Calculations on CoFe3As4 (Pm, no. 6) with r²SCAN yield an occupation n_4p per As atom of 3.6 and an As 4p-band center vs. EF (occupied states) of -4.52 eV.